[r²SCAN] PbSb₂SnO₆ (R3): unit cell volume (hexagonal axes) = 567.4 Å³, number of atoms in the cell = 30
[r²SCAN] BiZr₂Y (Cmcm): unit cell volume (16 atoms) = 419.2 Å³
[r2SCAN+U] K2Co(SeO4)2·2H2O (P-1): unit cell volume (Z = 1) = 237.7 Å³, volume per atom = 12.51 Å³
[PET-MAD-S 1.6 (machine-learned potential)] tetragonal TiBaO₃: unit cell volume = 64.72 Å³, number of atoms in the cell = 5
[GGA-PBEsol] Pb2SnHf3O9 (P4/mmm): unit cell volume = 208.1 Å³, number of formula units Z = 1
[r²SCAN] CmRu2Si2 (I4/mmm): unit cell volume = 169.0 Å³, number of atoms in the cell = 10
[GGA-PBE] Sm2Y2ZrFe25 (Cmmm): unit cell volume = 849.0 Å³, number of formula units Z = 2
[r2SCAN+rVV10] NiZnTe (F4̄3m): unit cell volume (12 atoms) = 208.3 Å³, volume per atom = 17.36 Å³
[PET-OMat-S (machine-learned potential)] AgNb₂O₆ (P1̄): unit cell volume (9 atoms) = 125.7 Å³, volume per atom = 13.96 Å³
[r²SCAN] ReSnTeS2Se (Cm): unit cell volume (Z = 4) = 595.6 Å³
[GGA-PBEsol] Li₇SbO₆ (R3): unit cell volume (hexagonal axes) = 387.8 Å³, number of atoms in the cell = 42, volume per atom = 9.232 Å³
[EAM (force field)] Pd₂PtTi (P4/mmm): unit cell volume (Z = 1) = 62.05 Å³
[r2SCAN+U+rVV10] CrC3O6 (Pnnn): unit cell volume = 654.4 Å³, number of atoms in the cell = 40, volume per atom = 16.36 Å³
[PET-MAD-S 1.6 (machine-learned potential)] Ga₂InAg₃Pd₃Pt₃ (Cmm2): unit cell volume = 381.1 Å³, number of atoms in the cell = 24
[r²SCAN] Al₂Pd₈Fe (Immm): unit cell volume = 325.2 Å³, number of atoms in the cell = 22, volume per atom = 14.78 Å³
[r2SCAN+rVV10] C₁₈H₁₆N₁₄O₂Zn (P1̄): unit cell volume (Z = 1) = 466.7 Å³